DFT results

Compound  Space group  Method  Result
CuAu-ordered CuInS2  P-4m2  r2SCAN+rVV10  modulus of rigidity (G) 26 GPa; E 71 GPa
tetragonal Pt5CuAg2  I4/mmm, #139  r2SCAN  modulus of rigidity (G) 56.8 GPa; E 156 GPa; Poisson's ratio ν 0.37; ρ_calc 17 g/cc; incompressibility K 198 GPa; universal elastic anisotropy (A_U) 0.63
Cr5O12  Ia-3d  r2SCAN+U  modulus of rigidity (G) 38 GPa; E 96 GPa